{"compound": "In2SeCl4", "space_group": "I4/mmm", "method": "HSE06 hybrid DFT", "wavenumber of the lowest-lying optical phonon at the Brillouin zone centre (negative if imaginary) [cm^-1]": 15.12}
{"compound": "TiAgZn", "space_group": "P-6m2", "system": "constrained to the HfAgZn lattice", "method": "HSE06 hybrid DFT", "wavenumber of the lowest-lying optical phonon at the Brillouin zone centre (negative if imaginary) [cm^-1]": 60.28}
{"compound": "LiCd2AlSe4", "space_group": "I-4", "system": "at 8 GPa", "method": "r2SCAN meta-GGA", "wavenumber of the lowest-lying optical phonon at the Brillouin zone centre (negative if imaginary) [cm^-1]": 32.73, "average ε∞": 5.539, "isotropically averaged refractive index n(λ → ∞)": 2.353, "signed birefringence (nε − nω)": -0.043}
{"compound": "Al7As5Sb2", "space_group": "I-4m2", "method": "r2SCAN meta-GGA", "wavenumber of the lowest-lying optical phonon at the Brillouin zone centre (negative if imaginary) [cm^-1]": 51.54, "κl,avg (300 K) [W/mK]": 39.66, "300 K lattice thermal conductivity (LTC) transverse to the c axis [W/mK]": 47.97, "Tr(κL)/3 at 300 K with zero isotopic mass variance [W/mK]": 40.26}
{"compound": "ordered Mg0.5Hg0.5O", "space_group": "Pmmn", "method": "PET-OMAD-S (machine-learned potential)", "wavenumber of the lowest-lying optical phonon at the Brillouin zone centre (negative if imaginary) [cm^-1]": 40.00}
{"compound": "ZrRuTe", "space_group": "F-43m", "system": "uniaxially strained by +2.4% along [111]", "method": "r2SCAN meta-GGA", "wavenumber of the lowest-lying optical phonon at the Brillouin zone centre (negative if imaginary) [cm^-1]": 170.5}
{"compound": "hcp Au", "space_group": "P63/mmc", "method": "DFT-LDA", "wavenumber of the lowest-lying optical phonon at the Brillouin zone centre (negative if imaginary) [cm^-1]": 40.38}
{"compound": "BaZnBiF", "space_group": "P4/nmm", "method": "DFT (PBEsol)", "wavenumber of the lowest-lying optical phonon at the Brillouin zone centre (negative if imaginary) [cm^-1]": 21.46}
{"compound": "Ta3MoCo2", "space_group": "Fmm2", "method": "DFT (PBEsol)", "wavenumber of the lowest-lying optical phonon at the Brillouin zone centre (negative if imaginary) [cm^-1]": 100.5}
{"compound": "MgZrNi2", "space_group": "Fm-3m", "system": "[001]–[110] shear strain: +2.25%", "method": "EAM (force field)", "wavenumber of the lowest-lying optical phonon at the Brillouin zone centre (negative if imaginary) [cm^-1]": 161.2}
{"compound": "AuInSn", "space_group": "P4_2/mmc", "method": "PET-OMAD-S (machine-learned potential)", "wavenumber of the lowest-lying optical phonon at the Brillouin zone centre (negative if imaginary) [cm^-1]": 38.51}
{"compound": "In4AuCu", "space_group": "I422", "method": "DFT (PBEsol)", "wavenumber of the lowest-lying optical phonon at the Brillouin zone centre (negative if imaginary) [cm^-1]": 56.09}
{"compound": "PbTe", "space_group": "P63/mmc", "system": "-2.4% biaxial strain in the (11-20) plane", "method": "DFT (PBEsol)", "wavenumber of the lowest-lying optical phonon at the Brillouin zone centre (negative if imaginary) [cm^-1]": 44.20}
{"compound": "Ga2TaAsO8", "space_group": "Cmmm", "method": "r2SCAN meta-GGA", "wavenumber of the lowest-lying optical phonon at the Brillouin zone centre (negative if imaginary) [cm^-1]": -64.38, "average ε∞": 4.556, "isotropically averaged refractive index n(λ → ∞)": 2.135}
{"compound": "RbK3N4F2", "space_group": "Cm", "method": "PET-MAD-S 1.6 (machine-learned potential)", "wavenumber of the lowest-lying optical phonon at the Brillouin zone centre (negative if imaginary) [cm^-1]": 69.70}
{"compound": "GeBiTe3", "space_group": "R-3", "method": "r2SCAN+D3(BJ)", "wavenumber of the lowest-lying optical phonon at the Brillouin zone centre (negative if imaginary) [cm^-1]": 30.22}
{"compound": "NiPdZn2As2", "space_group": "P-4m2", "system": "uniaxially strained by -1.5% along [100]", "method": "PET-OMat-S (machine-learned potential)", "wavenumber of the lowest-lying optical phonon at the Brillouin zone centre (negative if imaginary) [cm^-1]": 63.25}
{"compound": "CsMgBeBr5", "space_group": "P1", "system": "constrained to the CsMgBeCl5 lattice", "method": "HSE06 hybrid DFT", "wavenumber of the lowest-lying optical phonon at the Brillouin zone centre (negative if imaginary) [cm^-1]": 38.19}
{"compound": "InGaAl2N4", "space_group": "I-42m", "system": "(001)-plane biaxial strain: +2.4%", "method": "DFT (PBEsol)", "wavenumber of the lowest-lying optical phonon at the Brillouin zone centre (negative if imaginary) [cm^-1]": 169.8}
{"compound": "Ti3Mo5", "space_group": "Amm2", "method": "DFT (PBEsol)", "wavenumber of the lowest-lying optical phonon at the Brillouin zone centre (negative if imaginary) [cm^-1]": 136.0, "electron-phonon coupling parameter": 0.701, "average distance an electron travels between collisions at 300 K [nm]": 3.520}
{"compound": "Al2In2P3As", "space_group": "P3m1", "method": "DFT (PBEsol)", "wavenumber of the lowest-lying optical phonon at the Brillouin zone centre (negative if imaginary) [cm^-1]": 45.65}
{"compound": "Fe2AlSi", "space_group": "P4/mmm", "system": "(100)-plane biaxial strain: -1.2%", "method": "HSE06 hybrid DFT", "wavenumber of the lowest-lying optical phonon at the Brillouin zone centre (negative if imaginary) [cm^-1]": 217.9}
{"compound": "Nb2Mo", "space_group": "I4/mmm", "method": "PET-OMAD-S (machine-learned potential)", "wavenumber of the lowest-lying optical phonon at the Brillouin zone centre (negative if imaginary) [cm^-1]": 171.4}
{"compound": "Zn2Ga3AlO8", "space_group": "R-3m", "system": "(0001)-plane biaxial strain: -3%", "method": "DFT (PBEsol)", "wavenumber of the lowest-lying optical phonon at the Brillouin zone centre (negative if imaginary) [cm^-1]": 115.2, "average ε∞": 3.976, "isotropically averaged refractive index n(λ → ∞)": 1.994, "signed birefringence (nε − nω)": 0.015}